Q: What does SevenNet-0 (machine-learned potential) give for Si2WZr in Pmc21, no. 26?
A: The cell volume is 128.6 Å³ and the number of atoms in the cell is 8.